Task: estimate the r2SCAN result for VMnGa5 [Cmmm].
Answer: bulk modulus 108 GPa

Task: estimate the r2SCAN+rVV10 result for CdSc2Se4 [Fd-3m].
Answer: bulk modulus 67 GPa

Task: estimate the HSE06+D3(BJ) result for rhombohedral MgPt3O8 [#166].
Answer: bulk modulus 88 GPa

Q: What does r2SCAN give for hexagonal Ta3Si4N9 [#187]?
A: The bulk modulus is 114 GPa.

Task: estimate the SevenNet-0 (machine-learned potential) result for rhombohedral KSbF6 [#148].
Answer: bulk modulus 13 GPa

Q: What does r2SCAN+U give for beta-NaVO(PO4)?
A: The bulk modulus is 99 GPa.

Q: What does r2SCAN+U give for MgTiW(PO4)3 [Cc]?
A: The bulk modulus is 131 GPa.

Task: estimate the HSE06 result for cubic BeCu3Te4 [#215].
Answer: bulk modulus 57 GPa

Task: estimate the SevenNet-0 (machine-learned potential) result for rhombohedral ordered ZnGa1.5In0.5O4 [#166].
Answer: bulk modulus 159 GPa

Task: estimate the r2SCAN+rVV10 result for tetragonal LaOF [#129].
Answer: bulk modulus 130 GPa

Task: estimate the r2SCAN+rVV10 result for trigonal Sb2Se [#164].
Answer: bulk modulus 37 GPa

Q: What does r2SCAN give for orthorhombic La2Mg4IrCu [#38]?
A: The bulk modulus is 58 GPa.

Q: What does r2SCAN give for HfZr6Rh2 [C2/m]?
A: The bulk modulus is 117 GPa.

Task: estimate the r2SCAN result for Ti6In2O [C2/m].
Answer: bulk modulus 118 GPa

Task: estimate the r2SCAN+rVV10 result for triclinic Li4Pd2Sn [#1].
Answer: bulk modulus 56 GPa

Q: What does r2SCAN+rVV10 give for C9H8N4 [P42/n]?
A: The bulk modulus is 11 GPa.